DFT results

| Compound | Space group | System | Functional | Result |
|---|---|---|---|---|
| Sc8CN3 | R-3m | - | r²SCAN | elongation ratio of the Wulff shape 1; Wulff shape flatness 1.13; ⟨γ⟩_Wulff 1.332 J m⁻²; ΔE_f (5 nm particle) -1.028 eV per atom |
| HfPt3Pd4 | Immm | - | r²SCAN | near-Fermi-level density of states (DOS, window half-width ≈ 0.2 eV) 0.801 states/eV per atom |
| monoclinic KMg6(P3O10)(P2O7)2 | P21/m | - | r²SCAN+SOC | bandgap (r2SCAN, SOC included) 6.18 eV |
| LiCuV4O12 | C2 | - | r²SCAN | m_h* (20° from a*) 2.1 m0; m_h* along b 3.0 m0; hole effective mass m_h* at 20° from [001] 9.4 m0 |
| triclinic Ba(PF6)2 | P1 | - | r²SCAN and r²SCAN+rVV10 | largest electro-optic tensor element r_ij 2.21 pm/V; largest product of the cubed refractive index and the Pockels coefficient 6.01 pm/V; largest n³r divided by the dielectric constant along the field 1.25 pm/V |
| tetragonal CuCd2GaSe4 | I-42m | - | DD-RSH-CAM with spin-orbit coupling | theoretical bandgap difference (lowest direct − fundamental, DD-RSH-CAM) 0.00 eV |
| monoclinic Ca3Mg3Zn | P21/m | - | r²SCAN | avg. Bader vol. (Ca) 18.6 Å³; avg. Bader vol. (Mg) 31.2 Å³; avg. Bader vol. (Zn) 52.6 Å³ |
| tetragonal LaY4Pd5 | P4/mmm | - | r²SCAN | density of states at the Fermi energy 0.62 per eV per atom |
| monoclinic TiW3P4 | Pm | - | r²SCAN | modulus of rigidity 117 GPa; E-modulus 291 GPa |
| monoclinic Cs3AlGe2O7 | C2/c | 300 K | r²SCAN | lattice thermal conductivity along the a axis within a single 100 nm grain 0.91 W m⁻¹ K⁻¹; lattice thermal conductivity along the b axis within a single 100 nm grain 0.46 W m⁻¹ K⁻¹; lattice thermal conductivity along the c axis within a single 100 nm grain 1.4 W m⁻¹ K⁻¹ |
| orthorhombic VRhIrPt | Pmmm | - | r²SCAN | number of electrons in occupied 5d states per Pt atom 8.8; E_F-referenced center of mass of the occupied Pt 5d partial DOS -4.47 eV |
| AlGa3Sb3As | Pm | - | SevenNet-l3i5 (machine-learned potential) | volume per atom 28.3 Å^3/atom |